{"formula": "CsCuMoSe₄", "sg": "I-4", "case": "element: Cs", "xc": "PBEsol, harmonic", "ratio of the lowest phonon gap's upper edge to its lower (1 if there is no gap) by PBEsol": 1.07, "zero-point energy by PBEsol [meV per atom]": 26.3, "vibrational entropy at 298 K by PBEsol [J/(mol K)]": 294.7, "mean frequency of Cs's vibrations by PBEsol [cm⁻¹]": 49, "mean force constant of Cs by PBEsol [N/m]": 20, "root-mean-square displacement of Cs along one axis at 0 K by PBEsol [Å]": 0.0532}